Computed values

With HSE06, we obtain for a Se atom occupying an O lattice site (Se(O)) (site 3 of 3) in monoclinic Ba2WO3F4 (space group No. 9) (1 in 12) a lattice constant a of 11.97 Å, a lattice constant b of 9.424 Å, a lattice constant c of 7.458 Å, a mean distance from the doped site to its 2 nearest neighbours of 2.486 Å and a change in volume per atom of 5.761 %. Calculations on orthorhombic Ga2Al3P4As (space group No. 44) (-2.4% biaxial strain in the (010) plane) with GFN1-xTB (tight binding) yield an energy relative to the unstrained cell of 11.08 meV/atom and a mean in-plane stress, positive in tension of -3.445 GPa. With EV93, we obtain for trigonal Li2AgF3 (space group No. 164) (at 3 GPa) an onset of strong absorption (10 per μm) of 4.201 eV, a reflectance at 589 nm of 7.214 %, a refractive index at 589 nm of 1.734, an extinction coefficient at 589 nm of 0.000, a refractive index at 193 nm of 1.576 and an extinction coefficient at 193 nm of 0.688. Calculations on monoclinic Au5Al2 (space group No. 15) with r²SCAN yield a colour CIELAB (L*) of 87, a colour CIELAB (a*) of 1, a colour CIELAB (b*) of 5 and a colour CIELAB (C*) of 5. Calculations on orthorhombic Ti4GaN2 (space group No. 63) with r²SCAN yield a resistivity rise at 300 K of 0.43 % per K, a resistivity at 77 K of 2.9 μΩ cm, a resistivity of 8nm wire along best of three axes at 300 K of 26 μΩ cm, a current weighted mean free path at 300 K of 5.4 nm, a Drude lifetime at 300 K of 15 fs and an electronic thermal conductivity by Wiedemann Franz at 300 K of 21 W/(m K). Calculations on CrNiPd2 (space group P4/mmm) with r²SCAN yield an energy of formation of -0.06 eV/atom. With r²SCAN with HSE06 band edges, we obtain for a C atom occupying an O lattice site (C(O)) in hexagonal lithium niobite (space group No. 194) (in the growth that favours it most) a formation energy with Fermi level at valence band top (charge -2) of 4.15 eV. With HSE06, we obtain for tetragonal TiNb2N (space group No. 129) (on the lattice of HfNb2N) (remark: without LO-TO splitting) a top optical phonon of 633 cm-1. With HSE03, we obtain for tetragonal ordered Mg0.2Cd0.8O (space group No. 139) a calculated band gap of 0.99 eV. With mBEEF, we obtain for monoclinic ordered Sn0.5Ge0.5 (space group No. 12) (at 2 GPa) a density of states within about 0.2 eV of the Fermi level of 0.009 states/eV per atom. Calculations on tetragonal Ni9Al3C (space group No. 123) with r²SCAN yield a states at the Fermi level of 0.57 per eV per atom. Calculations on conduction electrons in monoclinic YBi2InO6 (space group No. 14) with r²SCAN with spin–orbit coupling yield a highest power factor over relaxation time (300 K) of 11 ×10¹⁰ W/(m K² s), a highest power factor over relaxation time (600 K) of 19 ×10¹⁰ W/(m K² s) and a highest power factor over relaxation time (900 K) of 24 ×10¹⁰ W/(m K² s). With HSE06, we obtain for Hf on Zr's site next to Mg on Zr's site in monoclinic ZrO2 (space group P21/c) (remark: the host may rearrange around Hf_Zr–Mg_Zr(+1); the host may rearrange around Mg_Zr(+1)) a binding energy (positive if they attract) (Hf_Zr(0) + Mg_Zr(+1) → Hf_Zr–Mg_Zr(+1)) of 0.00 eV. With GGA-PBEsol, we obtain for monoclinic Pt5NiSi6 (space group No. 12) a density of states within about 0.4 eV of the Fermi level of 0.359 states/eV per atom. Calculations on monazite-type calcium selenate (space group No. 14) with r²SCAN yield an electron Frohlich coupling of 2.92, an electron polaron binding of 152 meV, an electron polaron mass of 1.0 m_e and a mean longitudinal polar phonon of 50 meV. Calculations on the (110) facet of tetragonal Co4NiAl5 (space group No. 123) (4.0 Å film) with HSE06 yield a work function of 4.66 eV.